formula, symmetry, system, theory, result
Y-Ru-In compound Y3Ru2In, "P4/mmm, No. 123", -, PBEsol, lattice constant a 3.422 Å; lattice constant c 10.87 Å; density 7.612 g/cm³; mean distance to the nearest neighbour 2.955 Å
Ag2ZnGeTe4, "I-4, No. 82", "Bi_Te, 1-in-16 replacement", r2SCAN, lattice constant a 6.334 Å; lattice constant c 12.22 Å; mean distance from the doped site to its 4 nearest neighbours 2.769 Å; change in volume per atom 0.297 %